Simulation summary

- KAuPSeS₂ (C2/m, monoclinic): r²SCAN+rVV10 DOS-weighted average of E − E_VBM over occupied Se 4p states -1.71 eV, 3p orbital population per S atom (occupied states) 4.6, DOS-weighted average of E − E_VBM over occupied S 3p states -3.17 eV
- Al₂Si₂O₇ (C2/m, monoclinic), positive charge carriers (holes): r²SCAN with spin–orbit coupling maximum power factor divided by relaxation time at 300 K 23 ×10¹⁰ W/(m K² s), maximum power factor divided by relaxation time at 600 K 29 ×10¹⁰ W/(m K² s), maximum power factor divided by relaxation time at 900 K 31 ×10¹⁰ W/(m K² s)
- CrFeCoGe (Imm2, orthorhombic): r²SCAN volume per atom 12 Å^3/atom
- SiO₂(110) [I-42d]/tetragonal BaTe₃(001) stack: r²SCAN+rVV10 shortest interatomic distance across the interface 2.36 angstrom
- AuIn₂SnBi (P3m1, trigonal): MS2 (remark: doubtful: it includes the strain energy of another functional's geometry) formation energy per atom -0.1 eV atom⁻¹
- GaCl (C2/m, monoclinic), freestanding sheet, 3 monolayers: HSE06+D3 surface electron affinity 3.7 eV
- Ca₂Pt₂Zn₃ (C2/m, monoclinic): r²SCAN B_0 68 GPa
- YRhGe₃ (I4mm, tetragonal): r²SCAN Y 4d contribution to N(E_F) in states per eV per Y atom 0.29, Rh 4d contribution to N(E_F) in states per eV per Rh atom 0.29, Ge 4s contribution to N(E_F) in states per eV per Ge atom 0.044, Ge 4p contribution to N(E_F) in states per eV per Ge atom 0.20